Calculated properties

InCuCdMgSe$_4$ (Cm) by HSE12s => electron band mass 0.14 m0
Rb$_4$CsP$_4$ (C2/m) by r²SCAN+rVV10 => electron band mass 0.87 m0
AlBiTeCl$_4$ (I-4) by r²SCAN+rVV10 => electron band mass 2.30 m0
IrNbCa$_2$O$_6$ (Fm-3m) by HLE17 (remark: doubtful) => electron band mass 0.38 m0
LaH$_2$I (P-3m1), atomically thin sheet, layer number N = 1 by r²SCAN+D3(BJ)+SOC => electron band mass 1.36 m0
PbHf$_2$GeO$_8$ (Cmmm) by DFT (LDA) => electron band mass 0.26 m0
Li$_9$NO$_3$ (Pm-3m) by WC => electron band mass 0.45 m0
ZnCd$_5$SSe$_5$ (P3m1), (0001) biaxial strain, ε = -1% by DFT-PBEsol => electron band mass 0.06 m0
Mg2Cd3HgSe6 (P3m1) by DFT-PBEsol => electron band mass 0.06 m0
BiAm3Sn4O14 (R-3m) by DFT-r2SCAN => electron band mass 6.80 m0
PuIn$_2$PbO$_8$ (Cmmm) by DFT-r2SCAN => electron band mass 0.96 m0
SrY2S4 (Pnma) by r²SCAN+rVV10, without spin-orbit coupling, over all directions => electron band mass 0.57 m0
OsLa$_3$O$_7$ (Cmcm) by DFT-r2SCAN => electron band mass 1.30 m0
Zn₄SSeTe₂ (P3m1) by r²SCAN+D3(BJ) => electron band mass 0.16 m0
SiC (P3m1), (11-20) biaxial strain, ε = +1% by DFT-HSE06 => electron band mass 0.35 m0 [observed: unstrained SiC (α, wurtzite, P63mc): electron mass 0.6 m_e]
PbSr$_5$Se$_6$ (P-31m) by DFT (LDA) (remark: doubtful) => electron band mass 0.70 m0
RbCsAs$_3$ (Fmmm) by r²SCAN+D4 (remark: doubtful) => electron band mass 0.61 m0
ScBi$_2$Na$_3$O$_6$ (C2/m) by DFT-r2SCAN => electron band mass 1.20 m0
RuY$_3$O$_6$ (R-3) by DFT-r2SCAN => electron band mass 7.90 m0
Zn$_2$OCl$_2$ (Fddd), +0.5% axial strain in the [001] direction by DFT-HSE06 => electron band mass 0.32 m0
CdMg$_3$F$_8$ (Cmmm), (100) biaxial strain, ε = +1.5% by DFT-r2SCAN => electron band mass 0.59 m0
Cd2P2O7 (P-1) by r²SCAN+rVV10, without spin-orbit coupling, over all directions => electron band mass 0.43 m0
RbCsH$_2$Te$_2$ (Pm) by DFT-PBEsol => electron band mass 0.44 m0
In$_4$CdP$_4$S (R3m), (0001) biaxial strain, ε = -1% by PBEsol+D3 => electron band mass 0.06 m0
LaZnAsSe (R-3m) by r²SCAN+rVV10 => electron band mass 0.16 m0
Be2Cd3SSe4 (Imm2) by vdW-DF2 => electron band mass 0.13 m0
Ta$_4$Mn$_2$Zn$_3$O$_{16}$ (P1) by r²SCAN+U => electron band mass 12.00 m0
delafossite InAgO$_2$ by mBEEF => electron band mass 0.31 m0
BaGe$_3$Te$_4$ (Pm), (100) biaxial strain, ε = +0.75% by DFT-PBEsol => electron band mass 0.34 m0
SnHg3S4 (P-43m), -1% biaxial strain in the (001) plane by DFT-r2SCAN => electron band mass 0.31 m0
YRb$_3$I$_6$ (R-3) by DFT-HSE06 (remark: doubtful) => electron band mass 2.23 m0
C$_{10}$H$_{16}$N$_2$O$_3$Te$_4$ (C2/c) by SCAN+rVV10 => electron band mass 3.72 m0